Calculated properties

## Pb2 S2 Sn1 Te1 [P3m1]
DFT (PBEsol) results
remark: doubtful: the gap is so narrow that the bands may be inverted
effective mass of electrons: 0.12 m_e

## double perovskite Cs₂KEuCl₆
r2SCAN+rVV10 results
net magnetization: 0.20 T

## TiNi4Ga [C2/m]
r2SCAN meta-GGA results
avg. Bader charge (Ti): 1.42 e
avg. Bader charge (Ni): -0.39 e
avg. Bader charge (Ga): 0.14 e

## Cd1 La1 O1 Sb1 [P4/nmm], 300 K
r2SCAN meta-GGA results
lattice thermal conductivity along the a axis within a single 100 nm grain: 2.0 W m⁻¹ K⁻¹
κ_L along b in a single 100 nm grain: 2.0 W m⁻¹ K⁻¹
intragrain lattice thermal conductivity along c for a grain size of 100 nm: 0.89 W m⁻¹ K⁻¹

## Au1 Ca1 Pd1 Si2 [I4̄m2]
r2SCAN meta-GGA results
free-carrier plasma frequency: 5.36 eV
RMS Fermi velocity: 7.05 ×10⁵ m/s
ρλ: 12.8 ×10⁻¹⁶ Ω m²
ω_p,min: 5.19 eV
maximum plasma frequency: 5.67 eV
resistivity scaling figure of merit ρλ for the best axis: 11.4 ×10⁻¹⁶ Ω m²

## C₃H₅LiO₂ [P2₁/c], mobile holes (h⁺)
r2SCAN + SOC results
remark: The holes are so heavy that they may hop rather than move in bands, which the calculation assumes
(S²σ/τ)_max at T = 600 K: 4.0 ×10¹⁰ W/(m K² s)
(S²σ/τ)_max at T = 900 K: 4.3 ×10¹⁰ W/(m K² s)

## Sn1 Te2 [Pbca]
HSE06 hybrid DFT results
calculated band gap with SOC: 0.00 eV

## a-(In₂O₃)₀.₄₃₉(GeO₂)₀.₃₆(ZrO₂)₀.₂₀₁
r2SCAN+rVV10 results
remark: a learned potential made the glass
mean Born effective charge (BEC) on germanium atoms: 3.50 e
mean Born effective charge (BEC) on indium atoms: 3.34 e
mean Born effective charge (BEC) on oxygen atoms: -2.13 e
mean Born effective charge (BEC) on zirconium atoms: 4.96 e